Fe2CoGa (F-43m)
functional: r²SCAN
unit-cell volume (16 atoms): 188.0 Å³
volume per atom: 11.75 Å³